First-principles data

Within DFT (r2SCAN), Sr3CaSi2S8 (P1) is found to have a volume of the unit cell of 340.5 Å³ and a number of formula units Z of 1. Mn8Si (Fmm2) was studied in DFT (r2SCAN), where its unit cell volume equals 485.6 Å³, its number of formula units Z equals 4 and its volume per atom equals 13.49 Å³. Hf2ZrO6 (I4/mmm) was studied in SevenNet-0 (machine-learned potential), where its unit cell volume (Z = 2) equals 198.8 Å³. Eu3PI3 (P2_1/m) was studied in r2SCAN+rVV10, where its conventional cell volume equals 499.7 Å³ and its number of formula units Z equals 2. Within rigid-ion Morse (force field), ZrTiO4 (Cm) (remark: doubtful) is found to have a unit cell volume of 333.1 Å³, a number of atoms in the cell of 24 and a volume per atom of 13.88 Å³. Within PBE0, BaThF6 (P-6) is found to have a unit-cell volume of 147.6 Å³, a number of formula units Z of 1 and a volume per atom of 18.45 Å³. Within DFT (r2SCAN), Ba3(PO4)2 (R-3m) is found to have a volume of the conventional unit cell (hexagonal axes) of 574.9 Å³ and a number of atoms in the cell of 39. rutile TiO2 was studied in r2SCAN+U, where its conventional cell volume (6 atoms) equals 62.70 Å³ and its volume per atom equals 10.45 Å³. Ga3AlO6 (R-3) was studied in r2SCAN+rVV10, where its cell volume V (hexagonal axes) equals 574.8 Å³, its number of atoms in the cell equals 60 and its volume per atom equals 9.580 Å³. Within TM, HfFeIrTl (F-43m) is found to have a unit cell volume of 257.9 Å³, a number of atoms in the cell of 16 and a volume per atom of 16.12 Å³. Within DFT (r2SCAN), CuZn2GaSe4 (Pmn2_1) is found to have a cell volume (16 atoms) of 356.6 Å³. SrLaGaO4 (I4mm) was studied in PET-OMat-S (machine-learned potential), where its unit-cell volume (14 atoms) equals 191.6 Å³. rock-salt YbAs was studied in OFR2, where its cell volume equals 186.4 Å³ and its number of formula units Z equals 4. Within DFT (PBEsol), VPdGeSi (Pmn2_1) is found to have a unit-cell volume of 115.4 Å³, a number of formula units Z of 2 and a volume per atom of 14.42 Å³. Within PET-OMat-S (machine-learned potential), LaCd2 (Fd-3m) is found to have a unit-cell volume of 638.8 Å³ and a number of formula units Z of 8. C15b YMgNi4 was studied in DFT (r2SCAN), where its unit-cell volume equals 333.8 Å³, its number of formula units Z equals 4 and its volume per atom equals 13.91 Å³.